Calculated properties

Q: What does r2SCAN give for Al2Ga2In3Sb7 in I-4m2, tetragonal?
A: The conventional cell volume is 886.5 Å³, the number of formula units Z is 2 and the volume per atom is 31.66 Å³.

Q: What does rev-vdW-DF2 give for InBNP in P3m1, trigonal?
A: The unit cell volume is 110.4 Å³ and the number of formula units Z is 2.

Q: What does r2SCAN give for YbCu in Cmcm?
A: The unit cell volume is 172.2 Å³ and the number of atoms in the cell is 8.

Task: estimate the HSE06 result for Zn3BeS2Se2 in Amm2, orthorhombic.
Answer: unit cell volume 319.2 Å³ and number of atoms in the cell 16

Task: estimate the HSE06 result for SnPbTe2 in Pmmm, orthorhombic.
Answer: unit cell volume 399.9 Å³ and number of atoms in the cell 12

Task: estimate the GFN1-xTB (tight binding) result for Sn7C in P-43m, cubic.
Answer: cell volume (Z = 1) 224.6 Å³ and volume per atom 28.07 Å³

Q: What does optB88-vdW give for PbAgLiF6 in P312, trigonal?
A: The volume of the conventional unit cell (9 atoms) is 130.7 Å³.

Q: What does r2SCAN give for Mg6SbPN2 in Imm2?
A: The unit cell volume (Z = 2) is 308.2 Å³.

Q: What does PBE give for Pd3Li2SSe8 in R-3m, rhombohedral?
A: The cell volume (hexagonal axes) is 918.0 Å³, the number of formula units Z is 3 and the volume per atom is 21.86 Å³.

Q: What does rSCAN give for SnSi5C2 in Amm2?
A: The unit cell volume is 252.5 Å³, the number of formula units Z is 2 and the volume per atom is 15.78 Å³.

Q: What does PBEsol give for Ba2SiVS6 in P-3m1, trigonal?
A: The conventional cell volume (Z = 1) is 212.8 Å³.

Task: estimate the r2SCAN result for In5Ge3 in P-3m1, trigonal.
Answer: conventional cell volume (Z = 10) 2084 Å³